DFT results

LaOs2 (space group P63/mmc) | LDA | spin moment of Os: 0.00 μB